Simulation summary

| crystal | symmetry | functional | result |
|---|---|---|---|
| FeZrSbO6 | P312 | r²SCAN+U | cell volume (9 atoms) 104.1 Å³; volume per atom 11.57 Å³ |
| Al3N4Y | P3m1 | MACE-MPA-0 (machine-learned potential) | cell volume (Z = 1) 99.54 Å³ |
| IrNa2Ni | R3m | r²SCAN+D3(BJ) | cell volume (hexagonal axes, 12 atoms) 215.7 Å³; volume per atom 17.97 Å³ |
| AgFeSc2 | P4/mmm | SevenNet-0 (machine-learned potential) | cell volume 71.16 Å³; number of formula units Z 1 |
| Cu2MgI4 | P-3m1 | r²SCAN+rVV10 | cell volume (Z = 1) 207.1 Å³; volume per atom 29.59 Å³ |
| C2HfSi | P3m1 | PBE | cell volume 106.1 Å³; number of formula units Z 2 |
| Cl3Cu3P8S6 | Pnma | r²SCAN | cell volume 1890 Å³; number of formula units Z 4 |
| Y2Ag3 | I4/mmm | r²SCAN | cell volume (10 atoms) 223.4 Å³ |